Formula	Symmetry	Theory	Cell volume (12 atoms) [Å³]
germanium(II) chloride	Pnma	r²SCAN+rVV10	301.7